Computed values

r²SCAN gives ordered Mg0.75Zn0.25O [No. 47] a mean force-constant self-term for Mg of 184 N/m, a mean force-constant self-term for Zn of 152 N/m and a mean force-constant self-term for O of 185 N/m.
r²SCAN+U gives Rb2Ni(H2P2O7)2·2H2O [No. 2] a mean force-constant self-term for Rb of 31 N/m, a mean force-constant self-term for Ni of 205 N/m, a mean force-constant self-term for H of 220 N/m, a mean force-constant self-term for P of 1044 N/m and a mean force-constant self-term for O of 415 N/m.
r²SCAN gives Ni2PrB2C [No. 139] a mean force-constant self-term for Pr of 162 N/m, a mean force-constant self-term for Ni of 148 N/m, a mean force-constant self-term for B of 219 N/m and a mean force-constant self-term for C of 348 N/m.
r²SCAN predicts that ZnCsH3 [No. 14] has a mean force-constant self-term for Cs of 23 N/m, a mean force-constant self-term for Zn of 164 N/m and a mean force-constant self-term for H of 65 N/m.
r²SCAN+rVV10 predicts that In2S3 [P61] has a mean force-constant self-term for In of 155 N/m and a mean force-constant self-term for S of 126 N/m.
r²SCAN+U predicts that nickel(II) sulfate [No. 31] has a mean force-constant self-term for Ni of 161 N/m, a mean force-constant self-term for S of 1223 N/m and a mean force-constant self-term for O of 374 N/m.
r²SCAN+rVV10 predicts that C6H15BrN3NaO3 [No. 159] has a mean force-constant self-term for Na of 54 N/m, a mean force-constant self-term for C of 788 N/m, a mean force-constant self-term for O of 490 N/m, a mean force-constant self-term for N of 735 N/m, a mean force-constant self-term for H of 252 N/m and a mean force-constant self-term for Br of 41 N/m.
r²SCAN+U predicts that Ni4ZnO5 [No. 71] has a mean force-constant self-term for Zn of 146 N/m, a mean force-constant self-term for Ni of 202 N/m and a mean force-constant self-term for O of 165 N/m.